First-principles data

CaNiZn in Imma | HSE06 (remark: doubtful: it includes the strain energy of another functional's geometry) | formation energy: -0.15 eV/atom
Bi5In in Cmmm | r2SCAN+rVV10 | mean Bader charge (In): 0.25 e | mean Bader charge (Bi): -0.05 e
TiBe2La2O7 in P-42_1m | HSE06 | magnetic moment: 0.00 μB/atom
CuP4S3I in Cmce | r2SCAN+rVV10 | elastic constant (C11): 23.5 GPa | elastic constant (C12): 13.3 GPa | elastic constant (C13): 11.0 GPa | elastic constant (C22): 27.3 GPa | elastic constant (C23): 7.4 GPa | elastic constant (C33): 23.5 GPa
Im-3m W (100) on P4_2/mnm IrO2 (110), lattice match 2 | r2SCAN+rVV10 | work of separation: 4.88 J/m² | shortest distance across: 2.10 Å | contact potential: -1.81 eV
SnIn2ZnO6 in R3, calculated at 600 K | r²SCAN | lattice thermal conductivity (a): 3.5 W/(m K) | lattice thermal conductivity (b): 3.5 W/(m K) | lattice thermal conductivity (c): 3.3 W/(m K)
Cd4CsP3 in P4/mmm | r2SCAN+rVV10 | rms displacement along one axis at 298 K (Cs): 0.158 Å | rms displacement along one axis at 298 K (Cd): 0.128 Å | rms displacement along one axis at 298 K (P): 0.115 Å
Sc2MgC in R-3m | r²SCAN | electrons per atom (filled shells, Sc 3d): 1.8 | band centre from the Fermi level (filled shells, Sc 3d): -1.88 eV | electrons per atom (filled shells, C 2p): 3.5 | band centre from the Fermi level (filled shells, C 2p): -2.26 eV
CdHgAgY in F-43m | r²SCAN | states at the Fermi level per eV per atom of its element (Y 4d): 0.91 | states at the Fermi level per eV per atom of its element (Ag 4d): 0.042 | states at the Fermi level per eV per atom of its element (Hg 5d): 0.018 | states at the Fermi level per eV per atom of its element (Cd 4d): 0.009
Sr6CaSn(BO3)6 in R-3 | r²SCAN | rms displacement along one axis at 0 K (Sr): 0.041 Å | rms displacement along one axis at 0 K (Ca): 0.047 Å | rms displacement along one axis at 0 K (Sn): 0.031 Å | rms displacement along one axis at 0 K (B): 0.053 Å | rms displacement along one axis at 0 K (O): 0.060 Å
ilmenite-type MnSnO3 in R-3 | r2SCAN+U | magnetic moment: 0.00 μB/atom
La8Ge5Bi in I-4 | r²SCAN | states at the Fermi level per eV per atom of its element (La 5d): 0.90 | states at the Fermi level per eV per atom of its element (La 4f): 0.066 | states at the Fermi level per eV per atom of its element (Ge 4s): 0.008 | states at the Fermi level per eV per atom of its element (Ge 4p): 0.093 | states at the Fermi level per eV per atom of its element (Bi 6s): 0.005 | states at the Fermi level per eV per atom of its element (Bi 6p): 0.063
Cu2Ba in I4_1/amd | r²SCAN | nearest neighbours (Cu–Cu): 2.49 Å | nearest neighbours (Ba–Cu): 3.33 Å
MnHfO4 in P2/c | r2SCAN+U | quadrupole coupling size (Hf): 2246 MHz | highest NQR line (Hf): 458 MHz
In3LaS6 in P2_1/m | r²SCAN | electronic permittivity by r2SCAN: 7.59
LiFrPo (100) in P4/nmm, 7.7 Å thick film | HSE06 | mean distance to the nearest neighbour: 3.167 Å | distance between the film's outermost nuclei: 5.658 Å | shortest distance between two atoms: 2.822 Å